DFT results

compound  space group  functional  result  expt.
In8Ga2Bi  C2/m, no. 12  DFT-r2SCAN  cohesive energy E_c 2.41 eV atom⁻¹; DOS at E_F 0.45 per eV per atom; unenhanced Sommerfeld coefficient γ 11.8 mJ/(mol K²); mass density 7.40 g/cm3; SOC-corrected formation energy 0.059 eV atom⁻¹  -
ScNbMn4  R3m, no. 160  DFT-r2SCAN  cohesive energy E_c 3.93 eV atom⁻¹; DOS at E_F 0.75 per eV per atom; unenhanced Sommerfeld coefficient γ 10.62 mJ/(mol K²); mass density 6.33 g/cm3  -
CePd2Al3  P6/mmm, no. 191  DFT-r2SCAN  cohesive energy E_c 4.69 eV atom⁻¹; DOS at E_F 0.59 per eV per atom; unenhanced Sommerfeld coefficient γ 8.28 mJ/(mol K²); mass density 6.63 g/cm3  Sommerfeld coefficient = 379.8 mJ/(mol K²)
In5Ga2  P-1, no. 2  DFT-r2SCAN  cohesive energy E_c 2.48 eV atom⁻¹; DOS at E_F 0.38 per eV per atom; unenhanced Sommerfeld coefficient γ 6.30 mJ/(mol K²); mass density 6.75 g/cm3  -